Simulation summary

Ca2Cu4Zn3Ga (P-4m2)
functional: r²SCAN
energy above hull (E<sub>hull</sub>): 69 meV atom⁻¹
crystal binding energy relative to isolated atoms: 2.90 eV per atom
DOS at the Fermi level: 0.42 per eV per atom
band value of the electronic specific heat coefficient: 10.0 mJ/(mol K²)
calculated density: 5.75 g cm⁻³

Co<sub>2</sub>Ir<sub>2</sub>Ru (#166)
functional: PBEsol+DMFT
Sommerfeld constant: 33.300 mJ/(mol K²)

IrCoSb<sub>2</sub>O<sub>8</sub> (#2)
functional: PBEsol+DMFT
Sommerfeld constant: 17.90 mJ/(mol K²)

CaMnTiN3 (Cmcm)
functional: PET-OMat, harmonic, at constant volume, on a structure that the potential relaxed and DFT didn't
harmonic phonon heat capacity at 298 K calculated with a machine-learned potential: 118.2 J/(mol K)

CrB-type SrSi
functional: GGA-PBEsol
mean coefficient of linear thermal expansion at T = 300 K: 13.19 ppm/K
Grüneisen γ(300 K): 1.274
C<sub>p</sub>(300 K): 48.04 J/(mol K)
entropy at 298.15 K: 67.28 J/(mol K)

Au<sub>2</sub>AsTe (#8)
functional: r²SCAN+rVV10
energy above hull (E<sub>hull</sub>): 87 meV atom⁻¹
crystal binding energy relative to isolated atoms: 3.26 eV per atom
DOS at the Fermi level: 0.31 per eV per atom
band value of the electronic specific heat coefficient: 2.88 mJ/(mol K²)
calculated density: 10.53 g cm⁻³
SOC-corrected formation energy: 0.039 eV per atom

LuFe6Sn6 (P6/mmm)
functional: r²SCAN
energy above hull (E<sub>hull</sub>): 59 meV atom⁻¹
crystal binding energy relative to isolated atoms: 4.05 eV per atom
DOS at the Fermi level: 0.42 per eV per atom
band value of the electronic specific heat coefficient: 12.7 mJ/(mol K²)
calculated density: 9.01 g cm⁻³
SOC-corrected formation energy: -0.056 eV per atom

Rb<sub>4</sub>IO<sub>6</sub> (#167)
functional: r²SCAN
energy above hull (E<sub>hull</sub>): 43 meV atom⁻¹
crystal binding energy relative to isolated atoms: 3.12 eV per atom
DOS at the Fermi level: 0.59 per eV per atom
band value of the electronic specific heat coefficient: 15.2 mJ/(mol K²)
calculated density: 4.20 g cm⁻³
SOC-corrected formation energy: -1.180 eV per atom

CuPt<sub>4</sub>Ni<sub>3</sub> (#123)
functional: PBEsol+DMFT
Sommerfeld constant: 52.384 mJ/(mol K²)

BiCa<sub>4</sub>NTe (#63)
functional: r²SCAN+rVV10
S<sub>vib</sub> at 50 K: 28.7 J/(mol K)
S<sub>vib</sub> at 100 K: 85.4 J/(mol K)
S<sub>vib</sub> at 200 K: 175.7 J/(mol K)
S<sub>vib</sub> at 298 K: 238.0 J/(mol K)
S<sub>vib</sub> at 600 K: 354.9 J/(mol K)
S<sub>vib</sub> at 1000 K: 443.1 J/(mol K)

NaLa2TaO6 (P21/c)
functional: first-order quasi-harmonic phonons in HSE06 (with r²SCAN's k-mesh correction)
Reuss bound on the bulk modulus at 300 K calculated with the HSE06 hybrid functional: 89.6 GPa
average linear CTE (300–1000 K, HSE06): 12.6 ppm/K
α<sub>L</sub> (directional avg., 300 K, HSE06): 11.4 ppm/K
average Grüneisen parameter at 300 K (HSE06): 1.34
isobaric molar heat capacity at 300 K using the HSE06 hybrid functional: 206 J/(mol K)
rate of pressure rise with temperature at constant volume (HSE06, 300 K): 3.24 MPa/K

VTiZrO (#71)
functional: PBEsol+DMFT
Sommerfeld constant: 9.128 mJ/(mol K²)

H-LaBO<sub>3</sub>
functional: GGA-PBEsol
wavenumber of the lowest-lying optical phonon at the Brillouin zone centre (negative if imaginary): 83.49 cm-1
mean coefficient of linear thermal expansion at T = 300 K: 13.30 ppm/K
Grüneisen γ(300 K): 1.753
C<sub>p</sub>(300 K): 86.65 J/(mol K)
entropy at 298.15 K: 98.05 J/(mol K)

Au<sub>12</sub>PtPd<sub>3</sub> (#123)
functional: r²SCAN
energy above hull (E<sub>hull</sub>): 13 meV atom⁻¹
crystal binding energy relative to isolated atoms: 3.75 eV per atom
DOS at the Fermi level: 0.35 per eV per atom
band value of the electronic specific heat coefficient: 13.3 mJ/(mol K²)
calculated density: 17.74 g cm⁻³
SOC-corrected formation energy: -0.063 eV per atom

Ag<sub>6</sub>Mg (#166)
functional: r²SCAN
energy above hull (E<sub>hull</sub>): 32 meV atom⁻¹
crystal binding energy relative to isolated atoms: 2.75 eV per atom
DOS at the Fermi level: 0.29 per eV per atom
band value of the electronic specific heat coefficient: 4.83 mJ/(mol K²)
calculated density: 9.11 g cm⁻³

Pd2O3 (Cmmm)
functional: r²SCAN
energy above hull (E<sub>hull</sub>): 0.0 meV atom⁻¹
crystal binding energy relative to isolated atoms: 3.85 eV per atom
DOS at the Fermi level: 0.30 per eV per atom
band value of the electronic specific heat coefficient: 3.50 mJ/(mol K²)
calculated density: 7.62 g cm⁻³

CrBaSe<sub>2</sub>F (#11)
functional: r²SCAN
C<sub>V</sub> at 50 K: 40.5 J/(mol K)
C<sub>V</sub> at 100 K: 79.0 J/(mol K)
C<sub>V</sub> at 200 K: 107.5 J/(mol K)
C<sub>V</sub> at 298 K: 116.0 J/(mol K)
C<sub>V</sub> at 600 K: 122.5 J/(mol K)
C<sub>V</sub> at 1000 K: 124.0 J/(mol K)

SnCu<sub>2</sub>Ni<sub>5</sub> (#139)
functional: r²SCAN
energy above hull (E<sub>hull</sub>): 47 meV atom⁻¹
crystal binding energy relative to isolated atoms: 4.31 eV per atom
DOS at the Fermi level: 0.78 per eV per atom
band value of the electronic specific heat coefficient: 14.80 mJ/(mol K²)
calculated density: 9.53 g cm⁻³
SOC-corrected formation energy: -0.021 eV per atom

CrPt5, (010) film, about 12 Å thick, with Ir for the outermost Pt
functional: PBEsol+DMFT
Sommerfeld constant: 38.544 mJ/(mol K²)

Y2Ni3PtGa4 (P-4m2)
functional: r²SCAN
energy above hull (E<sub>hull</sub>): 35 meV atom⁻¹
crystal binding energy relative to isolated atoms: 4.64 eV per atom
DOS at the Fermi level: 0.58 per eV per atom
band value of the electronic specific heat coefficient: 13.8 mJ/(mol K²)
calculated density: 8.36 g cm⁻³
SOC-corrected formation energy: -0.715 eV per atom

V3Co2Ga2 (R-3m)
functional: r²SCAN
energy above hull (E<sub>hull</sub>): 96 meV atom⁻¹
crystal binding energy relative to isolated atoms: 4.37 eV per atom
DOS at the Fermi level: 0.60 per eV per atom
band value of the electronic specific heat coefficient: 9.87 mJ/(mol K²)
calculated density: 7.72 g cm⁻³

Ru<sub>12</sub>Sc<sub>2</sub>Si<sub>7</sub> (#174)
functional: r²SCAN
energy above hull (E<sub>hull</sub>): 93 meV atom⁻¹
crystal binding energy relative to isolated atoms: 6.10 eV per atom
DOS at the Fermi level: 0.92 per eV per atom
band value of the electronic specific heat coefficient: 45.6 mJ/(mol K²)
calculated density: 8.26 g cm⁻³

NbSi (P213)
functional: r²SCAN
energy above hull (E<sub>hull</sub>): 177 meV atom⁻¹
crystal binding energy relative to isolated atoms: 6.02 eV per atom
DOS at the Fermi level: 0.41 per eV per atom
band value of the electronic specific heat coefficient: 1.92 mJ/(mol K²)
calculated density: 6.26 g cm⁻³

Pd<sub>7</sub>MnSb<sub>2</sub> (#139)
functional: r²SCAN
energy above hull (E<sub>hull</sub>): 52 meV atom⁻¹
crystal binding energy relative to isolated atoms: 4.11 eV per atom
DOS at the Fermi level: 0.32 per eV per atom
band value of the electronic specific heat coefficient: 7.4 mJ/(mol K²)
calculated density: 9.92 g cm⁻³
SOC-corrected formation energy: -0.400 eV per atom